First-principles data

intermetallic GaAl6 (C2/m)
functional: LDA
cell volume (Z = 2): 221.1 Å³